Simulation summary

* hexagonal PtNi<sub>5</sub> in P-6m2, hexagonal, biaxially strained by -0.75% in the (0001) plane: HSE calculated band gap 0.0 eV
* tetragonal RbNaTe in P4/nmm, tetragonal: HSE06+D3 volume per atom 34 Å³ per atom
* (11-20)-oriented trigonal SrInAlGe<sub>2</sub> surface in P3m1, trigonal, thickness t = 6.5 Å: r²SCAN conduction band minimum below the vacuum level 3.9 eV
* CsNaAg2I4 in I222: HSE calculated band gap 3.1 eV
* Ti3Al2O in P4132, (210) surface: r²SCAN E<sub>surf</sub> 2.1 J m⁻²
* tetragonal CuAl<sub>3</sub>P<sub>2</sub>Se<sub>2</sub> in P-4m2, tetragonal, electron carriers: r2SCAN with spin–orbit coupling (remark: The undoped crystal's own electrons and holes change the coefficient by 10 μV/K or more up to 10¹⁸ per cm³ at 900 K, and the second set's often at heavier doping and lower temperature too. Those values hang on the gap, and on giving electrons and holes the same relaxation time. r2SCAN usually makes a gap too narrow. HSE06 gives these bands a gap of 1.87 eV) thermopower at 600 K for a doping level of 1e+18 cm⁻³ -569 μV K⁻¹, thermopower at 600 K for a doping level of 1e+19 cm⁻³ -372 μV K⁻¹, thermopower at 600 K for a doping level of 1e+20 cm⁻³ -186 μV K⁻¹, thermopower at 600 K for a doping level of 1e+21 cm⁻³ -58 μV K⁻¹
* ZrTaNbIr in F-43m: r²SCAN mean Bader charge on zirconium atoms 1.38 e, mean Bader charge on tantalum atoms 0.73 e, mean Bader charge on niobium atoms 0.04 e, mean Bader charge on iridium atoms -2.15 e
* hexagonal Mo<sub>3</sub>Te<sub>4</sub>Se<sub>2</sub> in P-6m2, hexagonal: HSE calculated E<sub>g</sub> (direct) 0.64 eV, calculated E<sub>gap</sub> with SO coupling 0.44 eV, calculated spin-orbit-corrected direct band-gap energy 0.44 eV